First-principles data

When Sn3Se4Te2 (space group P-3m1, #164) (+0.8% uniaxial strain along [11-20]) is calculated with r²SCAN+D3(BJ), the density of states within about 0.2 eV of the Fermi energy is 0.145 states/eV per atom, the strain energy E_s is 0.344 meV per atom and the σ_uniaxial (tensile > 0) is 0.522 GPa.
We ran HSE06 with spin–orbit coupling on n-type conduction in Ti3Ba2O8 (space group C2/m, #12) and found that its thermoelectric power at 600 K and a carrier density of 1e+18 cm⁻³ is -780 μV K⁻¹, its thermoelectric power at 600 K and a carrier density of 1e+19 cm⁻³ is -582 μV K⁻¹, its thermoelectric power at 600 K and a carrier density of 1e+20 cm⁻³ is -384 μV K⁻¹ and its thermoelectric power at 600 K and a carrier density of 1e+21 cm⁻³ is -188 μV K⁻¹.
When the (110) surface of L12 LaSn3 (space group Pm-3m) (ending in half a plane of Sn over LaSn) is calculated with r2SCAN, the work function φ is 3.85 eV.
When Sn2UNaS6 (space group R3, #146) is calculated with r²SCAN+rVV10, the magnitude of the U spin magnetic moment with spin-orbit coupling is 1.12 μB and the net spin moment with SOC is 0.93 μB per formula unit.